Calculated properties

1. BaNi3V2O8(OH)2 [R-3m]: r²SCAN+U net spin moment 0.00 μB/atom